Calculated properties

VMoPd (space group P4/nmm, tetragonal)
functional: r²SCAN
cell volume V: 87.66 Å³
number of formula units Z: 2

BaPtTeS6 (space group P-31c, trigonal)
functional: PBEsol
volume of the unit cell: 465.4 Å³
number of formula units Z: 2